DFT results

Crystal; Symmetry; Case; experiment; Theory; Absolute entropy at 298.15 K [J/(mol K)]
ZrSi2O6; P-31m; -; -; PET-OMAD-S (machine-learned potential); 110.34
Br1 Cs1; R3m, #160; -; Br1 Cs1 (Pm-3m): standard entropy 117 J/(mol K) (298 K); DFT (PBEsol); 116.58
InAl2PAs2; P3m1; -; -; DFT (PBEsol); 177.36
Tl2Se5; I4/m; -; -; DFT (PBEsol); 324.38
Al1 Cu1 Se2; P4₂/m, #84; -; -; DFT (PBEsol); 156.04
NiAs-type IrSb; -; -; -; DFT (r2SCAN); 82.94
WC-type NbN; P-6m2, #187; at 5 GPa; NbN (phase not stated) at ambient pressure: standard entropy 34.5 J/(mol K) (298 K); DFT (PBEsol); 27.26
θ-Al2Cu; I4/mcm; -; -; DFT (r2SCAN); 82.50
Mg1 Ni1 P1; P4/nmm, #129; -; -; DFT (PBEsol); 78.75
As2 Sc1 Y1; R-3m, #166; -; -; DFT (r2SCAN); 127.76
Ag1 Cu2 Ga1; P-6m2, #187; -; -; PET-OMAD-S (machine-learned potential); 153.32
LiBaAs; P-6m2; -; -; DFT (PBEsol); 107.82
rutile MgF₂; -; -; standard entropy 57 J/(mol K) (298 K); DFT (r2SCAN); 54.90
Al1 As2 Ga1; P3m1, #156; -; -; DFT (PBEsol); 122.64
SrMg2P2; P-3m1; -; -; DFT (PBEsol); 136.40
beta-cristobalite SiO2; I-42d; -; SiO2 (quartz, P3121): standard entropy 41.8 J/(mol K) (298 K, third-law calorimetry); PET-OMAD-S (machine-learned potential); 43.41
2H-AuAlO₂; -; -; -; PET-OMAD-S (machine-learned potential); 75.88
GaAlSb2; R3m; -; -; PET-OMAD-S (machine-learned potential); 143.04
B1 O4 Ta1; I4₁/amd, #141; -; -; DFT (PBEsol); 70.44
Ir1 Ru1; P4/mmm, #123; -; -; PET-OMAD-S (machine-learned potential); 62.98
Se2 Sr3 Te1; P-3m1, #164; -; -; PET-OMAD-S (machine-learned potential); 256.50
SnHgS2; R3m; -; -; DFT (r2SCAN); 177.48
Cd1 K4 P2; R-3m, #166; -; -; PET-OMAD-S (machine-learned potential); 302.68
Al2 Rh1 Ti1; P-6m2, #187; -; -; DFT (r2SCAN); 105.56